Simulation summary

orthorhombic Pd5NbTi6 (Immm, #71) by DFT-r2SCAN → plasma frequency 2.58 eV, rms Fermi velocity 2.00 ×10⁵ m/s, resistivity times mean free path 16.6 ×10⁻¹⁶ Ω m², lowest plasma frequency 2.30 eV, highest plasma frequency 2.77 eV, resistivity times mean free path along best axis 15.0 ×10⁻¹⁶ Ω m²
monoclinic Bi2O2Se (C2/c, #15), Se_Bi by DFT-HSE06 → transition level above valence band (+1/-1) 1.12 eV, transition level below conduction band (+1/-1) 0.49 eV
rhombohedral RhCoF6 (R-3, #148) by DFT-r2SCAN → density of states within about 0.2 eV of the Fermi level 0.607 states/eV per atom, spin polarisation near the Fermi level -97.94 %, largest spin moment on one atom 2.990 μB
Be5Te3Se2 (I-4m2), F on Se's site, in the growth that favours it most by r2SCAN with HSE06 band edges → formation energy with Fermi level at valence band top (charge +1) 0.84 eV, formation energy with Fermi level at valence band top (charge -1) 4.76 eV
monoclinic V2Ag2O7 (C2/m, #12) by DFT-HSE06 → calculated least direct gap 1.99 eV
tetragonal Sc3C4 (P4/mnc, #128), (1 0 0) surface, C (out of ScC3) termination above 2 Sc, ScC2 (out of ScC3) and 2 C by DFT-r2SCAN → work function 2.6 eV
monoclinic Mo5W5V2 (C2/m, #12) by DFT-r2SCAN → states at the Fermi level 0.44 per eV per atom
orthorhombic FrClO4 (Pnma, #62) by DFT-r2SCAN → energy above hull 20 meV/atom, density 4.35 g/cm³, formation energy with spin-orbit coupling -0.722 eV/atom
molybdenum dioxide (10-1) (P21/c)/tin tungstate (010) (Pnna) stack by r2SCAN+rVV10 → shortest distance across 2.44 Å, interface dipole 2.02 eV
rhombohedral FeMn3O8 (R-3m, #166) by DFT-HSE06 → sizes of the largest moments within atomic spheres (Mn) 2.69 μB, sizes of the largest moments within atomic spheres (Fe) 1.95 μB
Ti5Nb (Amm2), -3% uniaxial strain along [001] by DFT-PBEsol → density of states within about 0.2 eV of the Fermi level 1.468 states/eV per atom, energy relative to the unstrained cell 5.315 meV/atom, uniaxial stress, positive in tension -2.741 GPa
orthorhombic Sn2GeSe3 (Immm, #71) by DFT-HSE06 → calculated band gap with spin-orbit coupling 0.08 eV